Simulation summary

At the r2SCAN with spin–orbit coupling level, p-type conduction in CuSrSbTe<sub>3</sub> (P2<sub>1</sub>/m, No. 11) (remark: The undoped crystal's own electrons and holes change the coefficient by 10 μV/K or more up to 10¹⁹ per cm³ at 600 K and up to 10²⁰ at 900 K, and the second set's often at heavier doping and lower temperature too. Those values, of which some even have their sign reversed, hang on the gap, and on giving electrons and holes the same relaxation time. r2SCAN usually makes a gap too narrow. HSE06 gives these bands a gap of 0.89 eV) shows a Seebeck coefficient at 300 K (doping 1e+18 per cm³) of 603 μV/K, a Seebeck coefficient at 300 K (doping 1e+19 per cm³) of 405 μV/K, a Seebeck coefficient at 300 K (doping 1e+20 per cm³) of 204 μV/K and a Seebeck coefficient at 300 K (doping 1e+21 per cm³) of 3 μV/K.

According to r2SCAN, delafossite copper tantalum nitride (R-3m, No. 166) has a field gradient Vzz (Cu) of -10.2 ×10²¹ V/m², a field gradient's asymmetry (Cu) of 0.00, a quadrupole coupling size (Cu) of 54.4 MHz, a highest NQR line (Cu) of 27.2 MHz, a field gradient Vzz (Ta) of 14.1 ×10²¹ V/m² and a field gradient's asymmetry (Ta) of 0.00.

According to Boltzmann equation in r2SCAN+U, with La's mass set to 209, Mn<sub>4</sub>BiLaO<sub>12</sub> (P-31m, No. 162) (temperature: 300, mass of: La, mass: 209.0) (remark: without scattering by spins) has a mean lattice thermal conductivity at 300 K by the Boltzmann equation in r2SCAN+U, with one element's mass changed of 7.60 W/(m K), a lattice thermal conductivity in its best direction at 300 K by the Boltzmann equation in r2SCAN+U, with one element's mass changed of 9.16 W/(m K), a lattice thermal conductivity in its worst direction at 300 K by the Boltzmann equation in r2SCAN+U, with one element's mass changed of 4.49 W/(m K), a ratio of the best direction's lattice thermal conductivity to the worst's at 300 K by the Boltzmann equation in r2SCAN+U, with one element's mass changed of 2.04, a mean lattice thermal conductivity with one isotope of each element at 300 K by the Boltzmann equation in r2SCAN+U, with one element's mass changed of 7.61 W/(m K) and a lattice thermal conductivity along a at 300 K by the Boltzmann equation in r2SCAN+U, with one element's mass changed of 9.16 W/(m K).

At the MACE-MPA-0 (machine-learned potential) level, GaAgZr<sub>4</sub> (I422, No. 97) shows a lowest optical phonon at the zone centre (negative if imaginary) of 53.52 cm⁻¹.

At the HSE06 level, interstitial Ag in amorphous SnO2 (mean over sites) (remark: this method failed its lab check; a learned potential made the glass) shows a transition level above valence band (+2/+1) of 1.12 eV and a transition level below conduction band (+2/+1) of 1.19 eV.

At the r2SCAN level, RhLaGe (P2<sub>1</sub>/c, No. 14) shows a bulk modulus of 80 GPa.

According to r2SCAN+rVV10, C<sub>11</sub>H<sub>7</sub>ClN<sub>4</sub>O (P-1, No. 2) has a bulk over shear modulus of 2.90, a longitudinal sound speed of 3.63 km/s, a transverse sound speed of 1.77 km/s, a mean sound speed of 1.98 km/s, a Debye temperature of 270 K and a minimum lattice thermal conductivity of 0.83 W/(m K).

According to r2SCAN+rVV10, orthorhombic SrSi<sub>6</sub>N<sub>8</sub> (100) covered by trirutile ZnSb<sub>2</sub>O<sub>6</sub> (100) has a work of separation of 3.60 J/m², a shortest distance across of 1.66 Å and an interface dipole of 0.336 eV.

At the r2SCAN+rVV10 level, orthorhombic Si<sub>2</sub>N<sub>2</sub>O (010) covered by fluorite CaF<sub>2</sub> (111) shows a work of separation of 1.35 J/m², a shortest distance across of 1.67 Å and an interface dipole of -1.98 eV.

According to r2SCAN+rVV10 with HSE06 band edges, P63/mmc Ti2AlN(0001) on P31c Si3N4(10-10) (remark: this method failed a lab check: a barrier's change between two metals on one substrate) has an electron barrier of 3.43 eV and a hole barrier of 2.72 eV.

At the r2SCAN+rVV10 level, CeAgTlCl<sub>6</sub> (P-31c, No. 163) shows an electrons per atom (filled shells, Ce 4f) of 1.0, a band centre from the valence band top (filled shells, Ce 4f) of -1.74 eV, an electrons per atom (filled shells, Cl 3p) of 5.4 and a band centre from the valence band top (filled shells, Cl 3p) of -2.53 eV.

According to r2SCAN, dinickel boride (Ni<sub>2</sub>B) (Fm-3m, No. 225) has a reflectance (450 nm) of 45 %, a reflectance (550 nm) of 56 %, a reflectance (633 nm) of 66 % and a reflectance (650 nm) of 66 %.

In experiments on ZrO2 (phase not stated), the refractive index is 2.19 (average index) and the refractive index is 2.2 (mean index). According to r2SCAN shifted to the HSE06 gap, zirconium dioxide (ZrO<sub>2</sub>) (Pnma, No. 62) has a refractive index at 589 nm (along a) of 2.11, a refractive index at 589 nm (along b) of 2.19 and a refractive index at 589 nm (along c) of 2.12.

At the r2SCAN+rVV10 level, MoW<sub>3</sub>Sn<sub>4</sub>Ti<sub>6</sub>O<sub>32</sub> (P1, No. 1) shows a formation energy of -2.6 eV per atom.

At the r2SCAN level, BiIn<sub>2</sub>Zn<sub>2</sub> (P4/mbm, No. 127) shows a states at the Fermi level per eV per atom of its element (Zn 3d) of 0.007, a states at the Fermi level per eV per atom of its element (In 5s) of 0.13, a states at the Fermi level per eV per atom of its element (In 5p) of 0.32, a states at the Fermi level per eV per atom of its element (Bi 6s) of 0.031 and a states at the Fermi level per eV per atom of its element (Bi 6p) of 0.48.

At the vdW-DF2 level, AlB2-type Ga<sub>2</sub>Ba shows a density of states within about 0.2 eV of the Fermi level of 0.640 states/eV per atom and a mean Fermi velocity of 2.861 10⁵ m/s.

At the HSE06 level, NiNb<sub>4</sub> (Fmmm, No. 69) shows a calculated band gap of 0.0 eV.

At the r2SCAN+U level, Cr<sub>5</sub>NiO<sub>9</sub> (P-3, No. 147) shows a distance to the next valence band of its spin of 0.00 eV.

At the AM05 level, TiNi2Al (P63/mmc) shows a density of states within about 0.4 eV of the Fermi level of 0.703 states/eV per atom.

At the r2SCAN level, r-boron nitride (at p = 3 GPa) (remark: doubtful) shows a hole mass (harmonic mean over directions) of 0.912 m_e.

At the HSE06 level, Pb(N₃)Cl (#11) shows a calculated least direct gap of 3.84 eV, a calculated band gap with spin-orbit coupling of 3.16 eV and a calculated least direct gap with spin-orbit coupling of 3.48 eV.

According to r2SCAN with spin–orbit coupling, holes in MgHg2CdS4 (I-42m) (remark: The undoped crystal's own electrons and holes change the coefficient by 10 μV/K or more up to 10¹⁸ per cm³ at 900 K, and the second set's often at heavier doping and lower temperature too. Those values hang on the gap, and on giving electrons and holes the same relaxation time. r2SCAN usually makes a gap too narrow. HSE06 gives these bands a gap of 1.74 eV) has a highest power factor over relaxation time (with a coefficient of at least 100 microvolt per K, 300 K) of 16 ×10¹⁰ W/(m K² s).

According to HSE06, NpScCl<sub>6</sub> (C2/m, No. 12) has a calculated band gap of 2.9 eV.

According to PET-MAD-S 1.6 (machine-learned potential), Ga2SbN2As (P3m1) has a lowest optical phonon at the zone centre (negative if imaginary) of 66.81 cm⁻¹.